With PBEsol, we obtain for triclinic CaMg3Nb2N6 (space group P1) a unit-cell volume (Z = 1) of 155.1 Å³.
Calculations on Ag3InGa2O6 (space group C2/m) with HSE06 yield a conventional cell volume (24 atoms) of 309.3 Å³.
With r2SCAN, we obtain for monoclinic MnPd12Au5 (space group C2/m) a volume of the unit cell (36 atoms) of 562.3 Å³ and a volume per atom of 15.62 Å³.
Calculations on trigonal SrBi2O6 (space group P-31m) with r2SCAN yield a volume of the conventional unit cell (9 atoms) of 144.3 Å³ and a volume per atom of 16.03 Å³.
With PBEsol, we obtain for trigonal TlMgAlCl6 (space group P312) a volume of the unit cell of 240.0 Å³ and a number of atoms in the cell of 9.
Calculations on monoclinic Cs3Bi3S3TeSe2 (space group Cm) with PBEsol yield a cell volume (24 atoms) of 776.0 Å³ and a volume per atom of 32.33 Å³.
Calculations on rhombohedral RbPt2S3 (space group R-3m) with r2SCAN yield a unit-cell volume (hexagonal axes, 36 atoms) of 880.6 Å³ and a volume per atom of 24.46 Å³.
Calculations on monoclinic Co2SbAsS2 (space group P2_1) with PBE yield a cell volume V of 187.2 Å³ and a number of atoms in the cell of 12.